First-principles data

- CsK2Au3Br6 in C2/m: HSE06 conduction-band effective mass 0.54 m_0
- LiP2 in P21/c: r²SCAN conduction-band effective mass 0.58 m_0
- LiZnBN2 in I-4m2: HSE06 conduction-band effective mass 0.45 m_0
- SrZrF6 in R-3m: r²SCAN conduction-band effective mass 9.60 m_0
- rhombohedral CrBr3: r2SCAN+U+rVV10 conduction-band effective mass 4.50 m_0
- Sr3In2N4 in C2/c: r²SCAN conduction-band effective mass 0.20 m_0
- MgZn3Se2Te2 in C2: r²SCAN conduction-band effective mass 0.14 m_0
- Pb2Lu2O5 in P4/mmm, constrained to the Ba2Lu2O5 lattice: r²SCAN conduction-band effective mass 0.30 m_0
- Cd2Zn5S7 in R3m: r²SCAN conduction-band effective mass 0.19 m_0
- Cs2CuAuI6 in I4/mmm: r2SCAN+rVV10 conduction-band effective mass 0.46 m_0
- Al6N5Sb in R3: GGA-PBEsol conduction-band effective mass 0.21 m_0
- Rb2ScSi4O10F in I4/m: r²SCAN conduction-band effective mass 0.52 m_0
- LuTaO4 in Cmc21: r2SCAN+rVV10 conduction-band effective mass 1.71 m_0
- Mg2CdZn2Te5 in Imm2: r²SCAN conduction-band effective mass 0.15 m_0
- C3H10ClN3S in P-1: r2SCAN+rVV10 conduction-band effective mass 3.80 m_0
- CsNbS4 in C2/c: r2SCAN+rVV10 conduction-band effective mass 1.10 m_0
- Li8Sb2Te in Immm: r²SCAN conduction-band effective mass 0.39 m_0
- Gd2Te4O11 in C2/c: r²SCAN conduction-band effective mass 2.40 m_0
- KLiMn2F6 in R3: r2SCAN+U conduction-band effective mass 0.58 m_0
- ScCa2TaO6 in Fm-3m, constrained to the ScPb2TaO6 lattice: TPSS conduction-band effective mass 0.57 m_0
- RbKTiCl6 in I-4, on the lattice of RbKZrCl6: HLE16 (remark: doubtful) conduction-band effective mass 6.51 m_0
- AcInTeO6 in P-31c: r²SCAN conduction-band effective mass 0.42 m_0
- stannite-type Cu2ZnSnSe4: HSE06 + SOC conduction-band effective mass 0.10 m_0
- RbCsNa2SeS in Imm2: HSE06 conduction-band effective mass 0.27 m_0
- Zn3MnSe4 in I-42m: r²SCAN conduction-band effective mass 0.19 m_0
- Ir3P3I5Cl in P31m: r2SCAN+rVV10 (remark: doubtful: the gap is so narrow that the bands may be inverted) conduction-band effective mass 0.39 m_0
- LiAgZn2F8 in Cmmm: r²SCAN conduction-band effective mass 4.60 m_0
- MnInBr3 in Pnma: r2SCAN+U+rVV10 conduction-band effective mass 0.56 m_0
- K5AuI4 in I4/mmm: r2SCAN+D3(BJ)-ATM+SOC conduction-band effective mass 0.69 m_0
- AgAuF4 in Immm: r2SCAN+rVV10 conduction-band effective mass 3.80 m_0
- Ti2Ni2GeSi in R3m: WC conduction-band effective mass 0.91 m_0
- C10H10O4Te2 in P-1: HSE06+D3 conduction-band effective mass 1.17 m_0